Simulation summary

At the r²SCAN level, CuGe₃ (R3̄m) shows a volume of 20.0 Å³ per atom.